- tetragonal HfRuSr2O6 (space group P4/mmm): MACE-MPA-0 (machine-learned potential) unit-cell volume 134.7 Å³, number of formula units Z 1
- monoclinic AuYSi2 (space group P21/m): r2SCAN unit-cell volume 151.4 Å³, number of atoms in the cell 8
- tetragonal ZnHg2CdTe4 (space group I-4): SOGGA unit-cell volume 515.8 Å³, number of formula units Z 2, volume per atom 32.24 Å³
- cubic Ga3Y (space group Pm-3m): PET-OMat-S (machine-learned potential) unit-cell volume (4 atoms) 79.11 Å³, volume per atom 19.78 Å³
- Li2Mg4Ag2Si3 (space group Immm): r2SCAN unit-cell volume 386.5 Å³, number of atoms in the cell 22
- orthorhombic Zr2GaTlO6 (space group Amm2): SevenNet-0 (machine-learned potential) unit-cell volume 300.5 Å³, number of formula units Z 2, volume per atom 15.02 Å³
- tetragonal AgZrBa (space group P4/nmm): BLYP (remark: doubtful: it relaxed to a cell whose proportions differ from the given one's by over 8%) unit-cell volume 198.6 Å³, number of atoms in the cell 6
- Ni5Au4 (space group I4/mmm): MACE-MPA-0 (machine-learned potential) unit-cell volume 254.3 Å³, number of atoms in the cell 18
- monoclinic GaRb2Cl7 (space group P21/m): HSE06 unit-cell volume 678.0 Å³, number of atoms in the cell 20
- CuMgAlTe3 (space group P21/c): r2SCAN+rVV10 unit-cell volume 1283 Å³, number of formula units Z 8
- Ni2In-type magnesium silicide: LDA unit-cell volume 115.7 Å³, number of atoms in the cell 6
- tetragonal SnSrNa2S4 (space group I-42m): r2SCAN+rVV10 unit-cell volume 398.9 Å³, number of formula units Z 2
- monoclinic In2B2N3Sb (space group Cm): PBE unit-cell volume (Z = 2) 261.4 Å³
- 2H-silicon: vdW-DF3-opt1 unit-cell volume (4 atoms) 80.94 Å³, volume per atom 20.23 Å³
- orthorhombic GeSe (germanium selenide) (space group Cmcm): rev-vdW-DF2 unit-cell volume (8 atoms) 184.0 Å³
- HfSiO4 (space group P-4m2): PBEsol unit-cell volume 59.22 Å³, number of atoms in the cell 6, volume per atom 9.870 Å³
- tetragonal Sn3CuO4 (space group I4mm): rVV10 (remark: not the ground state) unit-cell volume (16 atoms) 289.1 Å³
- Y2Cu2Pb (space group Cmmm): r2SCAN unit-cell volume (Z = 2) 218.3 Å³
- gamma-triphosphorus pentanitride: PBEsol unit-cell volume (16 atoms) 149.1 Å³, volume per atom 9.319 Å³
- orthorhombic TiOCl2 (titanyl chloride) (space group Imm2): r2SCAN+rVV10 unit-cell volume 154.4 Å³, number of formula units Z 2
- monoclinic Nb3TaP4O4 (space group Cm): r2SCAN unit-cell volume 459.3 Å³, number of atoms in the cell 24
- monoclinic Ca2Ge3O8 (space group C2/m): r2SCAN+D3(BJ)-ATM unit-cell volume 300.4 Å³, number of atoms in the cell 26
- trigonal Mo2HfC3 (space group P-3m1): BEEF-vdW unit-cell volume 66.32 Å³, number of atoms in the cell 6
- monoclinic CuSO4·H2O (space group C2/c): r2SCAN+rVV10 unit-cell volume (36 atoms) 340.9 Å³
- cubic perovskite cesium cadmium bromide (space group Pm-3m): MACE-MPA-0 (machine-learned potential) unit-cell volume (Z = 1) 179.9 Å³
- orthorhombic NbScCa2O6 (space group Pmm2): PBEsol unit-cell volume 130.8 Å³, number of atoms in the cell 10
- tetragonal Sc3YGe2C (space group P4/mmm): r2SCAN unit-cell volume 278.6 Å³, number of formula units Z 2
- trigonal HfTaC2 (space group P-3m1): SevenNet-0 (machine-learned potential) unit-cell volume 49.24 Å³, number of atoms in the cell 4
- trigonal MoNb3C2N2 (space group P3m1): WC unit-cell volume 83.83 Å³, number of atoms in the cell 8, volume per atom 10.48 Å³
- zinc-blende GaAs (space group F-43m): B3LYP unit-cell volume (8 atoms) 191.4 Å³
- rhombohedral COS (carbonyl sulfide) (space group R3m): LDA unit-cell volume (hexagonal axes) 160.1 Å³, number of formula units Z 3
- monoclinic MnSbO3 (space group C2/c): PBE unit-cell volume (Z = 8) 516.0 Å³, volume per atom 12.90 Å³